Calculated properties

CuAuSn8 (space group C222)
functional: DFT-PBEsol
conventional cell volume: 481.8 Å³
number of atoms in the cell: 20
volume per atom: 24.09 Å³